First-principles data

MgVPO2F8 (Cm) by optB88-vdW (remark: doubtful: it includes the strain energy of another functional's geometry) => formation enthalpy -2.81 eV atom⁻¹
HfMn4Pt15 (P4/mmm) by r²SCAN => theoretical band gap 0.00 eV
SrSnF6 (R-3) by PET-MAD-S 1.6 (machine-learned potential) => softest optical mode frequency at q = 0 (negative if unstable) 92.87 1/cm
rock-salt SeSn (No. 225), mobile electrons by HSE06+SOC => maximum power factor divided by relaxation time at 300 K 25 ×10¹⁰ W/(m K² s), maximum power factor divided by relaxation time at 600 K 48 ×10¹⁰ W/(m K² s), maximum power factor divided by relaxation time at 900 K 77 ×10¹⁰ W/(m K² s)
AuBPdPt (No. 160) by r²SCAN => EFG tensor eigenvalue V<sub>zz</sub> for Pd -5.47 ×10²¹ V/m², EFG asymmetry parameter η at the Pd site 0.00, unsigned quadrupole coupling constant (QCC) of Pd 87.4 MHz, max. NQR freq. (Pd) 26.2 MHz, EFG tensor eigenvalue V<sub>zz</sub> for B 0.77 ×10²¹ V/m², EFG asymmetry parameter η at the B site 0.00
NbPt<sub>8</sub>Zn<sub>2</sub> (No. 12) by r²SCAN => absorptive part of the interband relative permittivity at 0.5 eV 99, absorptive part of the interband relative permittivity at 0.75 eV 63, absorptive part of the interband relative permittivity at 1 eV 48, absorptive part of the interband relative permittivity at 1.25 eV 40, absorptive part of the interband relative permittivity at 1.5 eV 33, absorptive part of the interband relative permittivity at 2 eV 32
CaCu<sub>2</sub>F<sub>9</sub>Rb<sub>3</sub> (No. 5) by r2SCAN+U => mean Rb Bader volume 23.2 Å^3, mean Ca Bader volume 11.2 Å^3, mean Cu Bader volume 9.0 Å^3, mean F Bader volume 14.2 Å^3
Br<sub>8</sub>Mg<sub>2</sub>NaRb<sub>3</sub> (No. 164) by r2SCAN+rVV10 => energy above hull (E<sub>hull</sub>) 55 meV atom⁻¹, cohesive energy E<sub>c</sub> 3.17 eV atom⁻¹, ρ 3.31 g/cc
F<sub>2</sub>NP (No. 36), C replacing N (CN) by r2SCAN+rVV10 with HSE06 band edges => trap level E<sub>t</sub> − E<sub>v</sub> (0/+) 0.66 eV, trap depth E<sub>c</sub> − E<sub>t</sub> (0/+) 7.00 eV, trap level E<sub>t</sub> − E<sub>v</sub> (-/0) 3.58 eV, trap depth E<sub>c</sub> − E<sub>t</sub> (-/0) 4.09 eV
COTi<sub>2</sub> (No. 160) by revTPSS => density of states N(E) averaged over approximately E<sub>F</sub> ± 0.2 eV 0.212 states/eV per atom, mean carrier speed at the Fermi energy 2.849 10⁵ m/s
Ca<sub>5</sub>N<sub>6</sub>Ti<sub>2</sub> (No. 15) by r²SCAN => conduction-band effective mass 0.80 mₑ
Y2Co3Al14 (P63/mmc) by r²SCAN => average partial charge on yttrium by Bader partitioning 1.53 e, average partial charge on cobalt by Bader partitioning -4.04 e, average partial charge on aluminum by Bader partitioning 0.65 e